Computed values

Crystal; Case; Method; Trap level Et − Ev (0/-1) [eV]; Trap level Et − Ev (-1/-2) [eV]
corundum (aluminium oxide); point defect Li_Al; r2SCAN; 0.48; 0.87